crystal	symmetry	theory	remark	result
Zn2AlBiO6	R3	PBEsol	-	theoretical density 7.153 g/cc; mean nearest-neighbor separation 1.958 Å; a 5.202 Å; lattice constant c 13.75 Å; mean bond length between the Zn site and its 6 nearest neighbours 2.146 Å
monoclinic GaAlAs2	P21/m	r2SCAN	-	theoretical density 4.377 g/cc; mean nearest-neighbor separation 2.463 Å; a 6.957 Å; unit cell dimension b 4.020 Å; lattice constant c 7.080 Å; angle between the a and c axes of the conventional cell 109.1 deg
tetragonal TiGeTe	P4/nmm	r²SCAN+rVV10	-	theoretical density 6.62 g/cc; decomposition energy (negative if stable) -2 meV/atom; cohesion energy 4.47 eV per atom; density of states at the Fermi level 0.25 per eV per atom
an amorphous solid of 50.0% As, 50.0% Se by atoms	-	r²SCAN+rVV10	a learned potential made the glass	mass per unit volume 4.46 g/cc
monoclinic Ta2NiAs	P21/m	PBEsol	-	theoretical density 13.75 g/cc; decomposition energy (negative if stable) 22 meV/atom; density of states at the Fermi level 0.51 per eV per atom
orthorhombic V2W3O12	Pbcn	r²SCAN+U	-	theoretical density 4.90 g/cc; decomposition energy (negative if stable) 44 meV/atom
Be2Sn2AsP3	C2	r²SCAN+rVV10	-	theoretical density 4.33 g/cc; decomposition energy (negative if stable) 2 meV/atom; cohesion energy 3.83 eV per atom
cubic Cs2NaZnF6	Fm-3m	r2SCAN	-	theoretical density 4.722 g/cc; mean nearest-neighbor separation 2.232 Å; a 8.700 Å; mean bond length between the Cs site and its 12 nearest neighbours 3.083 Å
V8Ga	R-3	r2SCAN	-	theoretical density 6.49 g/cc; decomposition energy (negative if stable) 38 meV/atom; cohesion energy 4.56 eV per atom; density of states at the Fermi level 1.06 per eV per atom
tetragonal Li5Fe4Co2As6	P4mm	r2SCAN	-	theoretical density 5.05 g/cc; decomposition energy (negative if stable) 47 meV/atom; cohesion energy 3.55 eV per atom; density of states at the Fermi level 0.21 per eV per atom
orthorhombic Ba2Ti2O5	Pmmm	r²SCAN+U	-	theoretical density 5.77 g/cc
hexagonal BaRh2Ga3	P6/mmm	r2SCAN	-	theoretical density 7.877 g/cc; mean nearest-neighbor separation 2.706 Å; a 5.955 Å; lattice constant c 3.791 Å; mean bond length between the Ga site and its 8 nearest neighbours 2.768 Å